{"formula": "AuB", "sg": "No. 164", "xc": "PBEsol", "unit cell volume [Å³]": 49.54, "number of formula units Z": 2}
{"formula": "Hg4SSeTe2", "sg": "No. 156", "xc": "PET-OMAD-S (machine-learned potential)", "unit cell volume [Å³]": 492.0, "number of atoms in the cell": 16, "volume per atom [Å³]": 30.75}
{"formula": "RhPt2", "sg": "No. 164", "xc": "PBE", "unit cell volume (Z = 1) [Å³]": 45.33}
{"formula": "ZrTiSnS6", "sg": "No. 146", "xc": "HSE06+D3", "conventional cell volume (hexagonal axes) [Å³]": 599.8, "number of formula units Z": 3}
{"formula": "Ba3Pd2Zn2", "sg": "No. 71", "xc": "r2SCAN", "unit cell volume (14 atoms) [Å³]": 420.6}
{"formula": "ZnAlPS", "sg": "R3m", "xc": "r2SCAN", "unit-cell volume (hexagonal axes, 12 atoms) [Å³]": 240.6}
{"formula": "SrZnGeSe4", "sg": "No. 40", "xc": "PBEsol", "unit cell volume (Z = 4) [Å³]": 734.3, "volume per atom [Å³]": 26.22}
{"formula": "Ir5Si3", "sg": "No. 65", "xc": "PBEsol", "unit cell volume (Z = 2) [Å³]": 213.7}